Simulation summary

## Co2ScYGe2 [P-3m1]
r2SCAN meta-GGA results
states at the Fermi level per eV per atom of its element (Y 4d): 0.40
states at the Fermi level per eV per atom of its element (Sc 3d): 0.20
states at the Fermi level per eV per atom of its element (Co 3d): 0.52
states at the Fermi level per eV per atom of its element (Ge 4s): 0.007
states at the Fermi level per eV per atom of its element (Ge 4p): 0.20

## La<sub>4</sub>Ge<sub>2</sub>N [Cmce, No. 64]
r2SCAN meta-GGA results
states at the Fermi level per eV per atom of its element (La 5d): 0.81
states at the Fermi level per eV per atom of its element (La 4f): 0.088
states at the Fermi level per eV per atom of its element (Ge 4s): 0.009
states at the Fermi level per eV per atom of its element (Ge 4p): 0.15
states at the Fermi level per eV per atom of its element (N 2p): 0.039

## SrRhAsF [P4/nmm, No. 129]
r2SCAN meta-GGA results
states at the Fermi level per eV per atom of its element (Sr 4d): 0.16
states at the Fermi level per eV per atom of its element (Rh 4d): 0.64
states at the Fermi level per eV per atom of its element (As 4s): 0.006
states at the Fermi level per eV per atom of its element (As 4p): 0.40
states at the Fermi level per eV per atom of its element (F 2p): 0.010

## Y<sub>4</sub>MgZn [P4/mmm, No. 123]
r2SCAN meta-GGA results
states at the Fermi level per eV per atom of its element (Y 4d): 0.95
states at the Fermi level per eV per atom of its element (Zn 3d): 0.012

## Au<sub>8</sub>Al<sub>3</sub> [R-3c, No. 167]
r2SCAN meta-GGA results
states at the Fermi level per eV per atom of its element (Au 5d): 0.052
states at the Fermi level per eV per atom of its element (Al 3p): 0.21

## Sr<sub>2</sub>Mg<sub>3</sub>Zn<sub>2</sub> [C2/m, No. 12]
r2SCAN meta-GGA results
states at the Fermi level per eV per atom of its element (Sr 4d): 1.00
states at the Fermi level per eV per atom of its element (Zn 3d): 0.006

## Cu<sub>4</sub>InGa [C2/m, No. 12]
r2SCAN meta-GGA results
states at the Fermi level per eV per atom of its element (Cu 3d): 0.095
states at the Fermi level per eV per atom of its element (In 5s): 0.074
states at the Fermi level per eV per atom of its element (In 5p): 0.40
states at the Fermi level per eV per atom of its element (Ga 4s): 0.089
states at the Fermi level per eV per atom of its element (Ga 4p): 0.41

## Sc<sub>2</sub>NbSi<sub>2</sub> [P4/mbm, No. 127]
r2SCAN meta-GGA results
states at the Fermi level per eV per atom of its element (Sc 3d): 0.36
states at the Fermi level per eV per atom of its element (Nb 4d): 0.67
states at the Fermi level per eV per atom of its element (Si 3p): 0.10

## Mg<sub>2</sub>Au [Pnma, No. 62]
r2SCAN meta-GGA results
states at the Fermi level per eV per atom of its element (Au 5d): 0.036

## Nb<sub>5</sub>Si<sub>2</sub>P [I4/mcm, No. 140]
r2SCAN meta-GGA results
states at the Fermi level per eV per atom of its element (Nb 4d): 0.73
states at the Fermi level per eV per atom of its element (Si 3p): 0.11
states at the Fermi level per eV per atom of its element (P 3p): 0.090

## SrNiCu<sub>2</sub>Ga<sub>4</sub> [R-3m, No. 166]
r2SCAN meta-GGA results
states at the Fermi level per eV per atom of its element (Sr 4d): 0.38
states at the Fermi level per eV per atom of its element (Ni 3d): 0.47
states at the Fermi level per eV per atom of its element (Cu 3d): 0.097
states at the Fermi level per eV per atom of its element (Ga 4s): 0.042
states at the Fermi level per eV per atom of its element (Ga 4p): 0.32

## Ba<sub>3</sub>Au<sub>4</sub>In<sub>7</sub> [C2/m, No. 12]
r2SCAN meta-GGA results
states at the Fermi level per eV per atom of its element (Ba 5d): 0.67
states at the Fermi level per eV per atom of its element (Au 5d): 0.086
states at the Fermi level per eV per atom of its element (In 5s): 0.081
states at the Fermi level per eV per atom of its element (In 5p): 0.59

## BaInSn2 [Pnma]
r2SCAN meta-GGA results
states at the Fermi level per eV per atom of its element (Ba 5d): 0.31
states at the Fermi level per eV per atom of its element (In 5s): 0.15
states at the Fermi level per eV per atom of its element (In 5p): 0.21
states at the Fermi level per eV per atom of its element (Sn 5s): 0.069
states at the Fermi level per eV per atom of its element (Sn 5p): 0.26

## Mg<sub>2</sub>Rh<sub>3</sub>As [R-3m, No. 166]
r2SCAN meta-GGA results
states at the Fermi level per eV per atom of its element (Rh 4d): 0.70
states at the Fermi level per eV per atom of its element (As 4s): 0.019
states at the Fermi level per eV per atom of its element (As 4p): 0.28

## BaMn<sub>4</sub>Se<sub>8</sub> [R-3m, No. 166]
r2SCAN+rVV10 results
states at the Fermi level per eV per atom of its element (Ba 5d): 0.31
states at the Fermi level per eV per atom of its element (Mn 3d): 0.62
states at the Fermi level per eV per atom of its element (Se 4p): 0.62

## Sc<sub>2</sub>NiGe<sub>2</sub> [C2/m, No. 12]
r2SCAN meta-GGA results
states at the Fermi level per eV per atom of its element (Sc 3d): 0.73
states at the Fermi level per eV per atom of its element (Ni 3d): 0.44
states at the Fermi level per eV per atom of its element (Ge 4s): 0.011
states at the Fermi level per eV per atom of its element (Ge 4p): 0.18

## Ni(O<sub>2</sub>)Cl [P-1, No. 2]
r2SCAN+U+rVV10 results
states at the Fermi level per eV per atom of its element (Ni 3d): 0.13
states at the Fermi level per eV per atom of its element (Cl 3p): 0.085
states at the Fermi level per eV per atom of its element (O 2p): 0.59

## FePd<sub>3</sub>Cu<sub>2</sub> [P4/mmm, No. 123]
r2SCAN meta-GGA results
states at the Fermi level per eV per atom of its element (Fe 3d): 0.98
states at the Fermi level per eV per atom of its element (Pd 4d): 0.21
states at the Fermi level per eV per atom of its element (Cu 3d): 0.11

## Hf<sub>2</sub>Cr<sub>3</sub>Co [C2/m, No. 12]
r2SCAN meta-GGA results
states at the Fermi level per eV per atom of its element (Hf 5d): 0.52
states at the Fermi level per eV per atom of its element (Cr 3d): 0.68
states at the Fermi level per eV per atom of its element (Co 3d): 0.60

## Sr2CuAu6Si [R-3m]
r2SCAN meta-GGA results
states at the Fermi level per eV per atom of its element (Sr 4d): 0.42
states at the Fermi level per eV per atom of its element (Cu 3d): 0.11
states at the Fermi level per eV per atom of its element (Au 5d): 0.071
states at the Fermi level per eV per atom of its element (Si 3p): 0.40

## PuRuAsH2 [Cmcm]
r2SCAN meta-GGA results
states at the Fermi level per eV per atom of its element (Pu 6d): 0.19
states at the Fermi level per eV per atom of its element (Pu 5f): 1.54
states at the Fermi level per eV per atom of its element (Ru 4d): 0.52
states at the Fermi level per eV per atom of its element (As 4s): 0.022
states at the Fermi level per eV per atom of its element (As 4p): 0.22
states at the Fermi level per eV per atom of its element (H 1s): 0.014

## Al8Co2Ce [Pbam]
r2SCAN meta-GGA results
states at the Fermi level per eV per atom of its element (Ce 5d): 0.49
states at the Fermi level per eV per atom of its element (Ce 4f): 0.94
states at the Fermi level per eV per atom of its element (Co 3d): 0.55
states at the Fermi level per eV per atom of its element (Al 3p): 0.16

## Y<sub>2</sub>Fe<sub>2</sub>Si<sub>2</sub>C [C2/m, No. 12]
r2SCAN meta-GGA results
states at the Fermi level per eV per atom of its element (Y 4d): 0.32
states at the Fermi level per eV per atom of its element (Fe 3d): 0.53
states at the Fermi level per eV per atom of its element (Si 3p): 0.13
states at the Fermi level per eV per atom of its element (C 2p): 0.080

## Au<sub>4</sub>BiSb [F-43m, No. 216]
r2SCAN meta-GGA results
states at the Fermi level per eV per atom of its element (Au 5d): 0.042
states at the Fermi level per eV per atom of its element (Bi 6s): 0.018
states at the Fermi level per eV per atom of its element (Bi 6p): 0.40
states at the Fermi level per eV per atom of its element (Sb 5s): 0.031
states at the Fermi level per eV per atom of its element (Sb 5p): 0.43

## Y<sub>2</sub>Fe<sub>2</sub>Al [P4/mbm, No. 127]
r2SCAN meta-GGA results
states at the Fermi level per eV per atom of its element (Y 4d): 0.54
states at the Fermi level per eV per atom of its element (Fe 3d): 0.54
states at the Fermi level per eV per atom of its element (Al 3p): 0.49

## TiTaW<sub>2</sub> [F-43m, No. 216]
r2SCAN meta-GGA results
states at the Fermi level per eV per atom of its element (Ti 3d): 1.39
states at the Fermi level per eV per atom of its element (Ta 5d): 1.07
states at the Fermi level per eV per atom of its element (W 5d): 0.62

## Ru<sub>3</sub>AuAl<sub>4</sub> [Pmmm, No. 47]
r2SCAN meta-GGA results
states at the Fermi level per eV per atom of its element (Ru 4d): 0.29
states at the Fermi level per eV per atom of its element (Au 5d): 0.028
states at the Fermi level per eV per atom of its element (Al 3p): 0.10

## Pd<sub>5</sub>Sn [Cmme, No. 67]
r2SCAN meta-GGA results
states at the Fermi level per eV per atom of its element (Pd 4d): 0.45
states at the Fermi level per eV per atom of its element (Sn 5s): 0.088
states at the Fermi level per eV per atom of its element (Sn 5p): 0.23

## La2Pd2SiAs [P-6m2]
r2SCAN meta-GGA results
states at the Fermi level per eV per atom of its element (La 5d): 0.36
states at the Fermi level per eV per atom of its element (La 4f): 0.056
states at the Fermi level per eV per atom of its element (Pd 4d): 0.25
states at the Fermi level per eV per atom of its element (Si 3p): 0.74
states at the Fermi level per eV per atom of its element (As 4s): 0.008
states at the Fermi level per eV per atom of its element (As 4p): 0.26

## PdPt15Zn4 [P4/mmm]
r2SCAN meta-GGA results
states at the Fermi level per eV per atom of its element (Pd 4d): 0.62
states at the Fermi level per eV per atom of its element (Pt 5d): 0.85
states at the Fermi level per eV per atom of its element (Zn 3d): 0.014

## Mn<sub>3</sub>FeIr<sub>4</sub> [Pmmm, No. 47]
r2SCAN meta-GGA results
states at the Fermi level per eV per atom of its element (Mn 3d): 0.36
states at the Fermi level per eV per atom of its element (Fe 3d): 0.55
states at the Fermi level per eV per atom of its element (Ir 5d): 0.81

## Sc<sub>12</sub>RhIn<sub>3</sub> [P4/mmm, No. 123]
r2SCAN meta-GGA results
states at the Fermi level per eV per atom of its element (Sc 3d): 0.82
states at the Fermi level per eV per atom of its element (Rh 4d): 0.28
states at the Fermi level per eV per atom of its element (In 5s): 0.008
states at the Fermi level per eV per atom of its element (In 5p): 0.25